{"compound": "triclinic AuAlTe2", "space_group": "P-1", "method": "HSE06", "theoretical minimum direct band gap [eV]": 1.72, "theoretical SOC-corrected band gap [eV]": 1.53, "theoretical E_g^dir (with SOC) [eV]": 1.54}
{"compound": "AgHgTeI", "space_group": "R3m", "method": "r²SCAN+rVV10 shifted to the HSE06 gap", "theoretical E_onset − E_g [eV]": 0.02, "optical absorption edge at 10 μm⁻¹ (direct transitions only) [eV]": 1.44, "α_direct at λ = 589 nm [per μm]": 12, "maximum theoretical PV efficiency for a 0.5-micrometer-thick absorber (direct absorption only) [%]": 22.1}